First-principles data

Q: What does r2SCAN give for Pt₂Pd₂NiTi (Pmc2₁)?
A: The energy above hull is 19 meV/atom, the cohesive energy is 5.38 eV/atom, the states at Fermi level is 0.55 per eV per atom, the unenhanced Sommerfeld coefficient is 7.86 mJ/(mol K²), the density is 13.74 g/cm³ and the formation energy with spin-orbit coupling is -0.554 eV/atom.

Task: estimate the r2SCAN result for NiTaHfSi₂ (C2/m).
Answer: energy above hull 34 meV/atom, cohesive energy 6.44 eV/atom, states at Fermi level 0.44 per eV per atom, unenhanced Sommerfeld coefficient 5.20 mJ/(mol K²), density 10.74 g/cm³ and formation energy with spin-orbit coupling -0.781 eV/atom

Task: estimate the r2SCAN result for Al₂AgSc₂ (P4/mbm).
Answer: energy above hull 49 meV/atom, cohesive energy 4.01 eV/atom, states at Fermi level 0.69 per eV per atom, unenhanced Sommerfeld coefficient 8.10 mJ/(mol K²) and density 4.26 g/cm³

Task: estimate the r2SCAN result for In₄Ag₂Ca (Pnma).
Answer: energy above hull 11 meV/atom, cohesive energy 2.77 eV/atom, states at Fermi level 0.31 per eV per atom, unenhanced Sommerfeld coefficient 5.11 mJ/(mol K²) and density 7.20 g/cm³

Q: What does r2SCAN give for ZnRh₃Sr₃ (Cmcm)?
A: The energy above hull is 0.0 meV/atom, the cohesive energy is 3.66 eV/atom, the states at Fermi level is 0.44 per eV per atom, the unenhanced Sommerfeld coefficient is 7.35 mJ/(mol K²) and the density is 6.40 g/cm³.

Q: What does r2SCAN give for GaIn₅Sr₆ (Cmmm)?
A: The energy above hull is 43 meV/atom, the cohesive energy is 2.64 eV/atom, the states at Fermi level is 0.51 per eV per atom, the unenhanced Sommerfeld coefficient is 14.5 mJ/(mol K²) and the density is 4.95 g/cm³.

Task: estimate the r2SCAN result for Na2Au3TlAs2 (R-3m).
Answer: energy above hull 7 meV/atom, cohesive energy 2.87 eV/atom, states at Fermi level 0.03 per eV per atom, unenhanced Sommerfeld coefficient 0.56 mJ/(mol K²), density 8.71 g/cm³ and formation energy with spin-orbit coupling -0.329 eV/atom

Task: estimate the r2SCAN+rVV10 result for InAg₆Cl₁₂ (R-3).
Answer: energy above hull 27 meV/atom, cohesive energy 2.75 eV/atom, states at Fermi level 0.30 per eV per atom, unenhanced Sommerfeld coefficient 13.3 mJ/(mol K²) and density 4.44 g/cm³

Task: estimate the r2SCAN result for BiPt₉Zr₂ (P4/mmm).
Answer: energy above hull 70 meV/atom, cohesive energy 6.13 eV/atom, states at Fermi level 0.32 per eV per atom, unenhanced Sommerfeld coefficient 9.1 mJ/(mol K²), density 17.72 g/cm³ and formation energy with spin-orbit coupling -0.679 eV/atom

Q: What does r2SCAN give for Pa₂EuO₆ (P-3m1)?
A: The energy above hull is 13 meV/atom, the cohesive energy is 7.42 eV/atom, the states at Fermi level is 0.64 per eV per atom, the unenhanced Sommerfeld coefficient is 13.50 mJ/(mol K²), the density is 9.56 g/cm³ and the formation energy with spin-orbit coupling is -3.887 eV/atom.

Q: What does r2SCAN give for Ga₂Zn₂Ca₂Ba (R-3m)?
A: The energy above hull is 21 meV/atom, the cohesive energy is 2.53 eV/atom, the states at Fermi level is 0.43 per eV per atom, the unenhanced Sommerfeld coefficient is 7.07 mJ/(mol K²) and the density is 4.31 g/cm³.

Q: What does r2SCAN give for Au₂Ge (C2/m)?
A: The energy above hull is 116 meV/atom, the cohesive energy is 3.46 eV/atom, the states at Fermi level is 0.35 per eV per atom, the unenhanced Sommerfeld coefficient is 2.46 mJ/(mol K²), the density is 13.95 g/cm³ and the formation energy with spin-orbit coupling is 0.116 eV/atom.

Q: What does r2SCAN give for Ag₉Mg₃Y₂ (C222)?
A: The energy above hull is 21 meV/atom, the cohesive energy is 3.02 eV/atom, the states at Fermi level is 0.48 per eV per atom, the unenhanced Sommerfeld coefficient is 16.0 mJ/(mol K²) and the density is 7.42 g/cm³.

Q: What does r2SCAN+rVV10 give for PdLaBaSe₃ (Cmcm)?
A: The energy above hull is 75 meV/atom, the cohesive energy is 4.95 eV/atom, the states at Fermi level is 0.74 per eV per atom, the unenhanced Sommerfeld coefficient is 10.38 mJ/(mol K²) and the density is 6.21 g/cm³.

Task: estimate the r2SCAN result for Ga₃W₂Nb₄C₃ (C2/c).
Answer: energy above hull 49 meV/atom, cohesive energy 6.49 eV/atom, states at Fermi level 0.39 per eV per atom, unenhanced Sommerfeld coefficient 11.2 mJ/(mol K²), density 9.74 g/cm³ and formation energy with spin-orbit coupling -0.399 eV/atom

Task: estimate the r2SCAN result for EuOs4B4 (P42/n).
Answer: energy above hull 0.0 meV/atom, cohesive energy 6.97 eV/atom, states at Fermi level 0.64 per eV per atom, unenhanced Sommerfeld coefficient 13.50 mJ/(mol K²), density 13.87 g/cm³ and formation energy with spin-orbit coupling -0.355 eV/atom